Calculated properties

- RbScGeCl6 (P312): PET-OMat-S (machine-learned potential) ΔHf -1.87 eV atom⁻¹
- rocksaline MgMoN2: DFT (r2SCAN) shear modulus of elasticity 202 GPa, Young's modulus 483 GPa